First-principles data

We ran r²SCAN on B2 CdGd and found that its total magnetic moment per formula unit is 7.9 μB.

When tetragonal Cs2FH5Mn (I4mm) is calculated with HSE (remark: another spin order may be lower), the total magnetic moment per formula unit is 3.00 μB.